Computed values

- SnCaBa (Pnma, orthorhombic): DFT (r2SCAN) net moment 0.00 μB/formula unit
- TaVO5 (P4/n): r2SCAN+rVV10 net moment 0.00 μB/formula unit
- MoBeK6O3F8 (P3m1, trigonal): DFT (r2SCAN) net moment 0.00 μB/formula unit
- VBe2N3 (P-3m1, trigonal): DFT (r2SCAN) net moment 0.00 μB/formula unit
- Co2Pd2Mn (I4mm): HISS (remark: another spin order may be lower) net moment 8.47 μB/formula unit
- NiLiF4 (C2/m, monoclinic): r2SCAN+U net moment 0.00 μB/formula unit
- MnScN2 (C2/m): DFT (r2SCAN) (remark: the magnetic order is undecided) net moment 0.00 μB/formula unit
- K3CuSb2 (C2/c): DFT (r2SCAN) net moment 0.00 μB/formula unit